crystal & symmetry & functional & free-carrier plasma frequency [eV] & square root of the mean-square Fermi velocity [×10⁵ m/s] & product of resistivity and mean free path [×10⁻¹⁶ Ω m²] & lowest Drude plasma frequency [eV] & largest principal plasma frequency [eV] & product of resistivity and electron mean free path along the most favourable axis [×10⁻¹⁶ Ω m²] \\
\hline
La$_{4}$Ni$_{2}$Ga$_{5}$ & P2/m & r²SCAN & 2.39 & 2.40 & 23.3 & 2.22 & 2.51 & 21.9 \\
ZrNiAl$_{3}$ & P2$_{1}$/m & r²SCAN & 3.66 & 4.32 & 16.6 & 2.57 & 4.95 & 9.05 \\
HoZrSb & I4/mmm & r2SCAN+rVV10 & 3.33 & 3.33 & 16.6 & 2.68 & 3.61 & 14.3 \\
Hf$_{2}$Zr$_{4}$Ga$_{3}$C$_{3}$ & C2/c & r²SCAN & 3.74 & 5.54 & 20.6 & 1.73 & 4.42 & 15.1 \\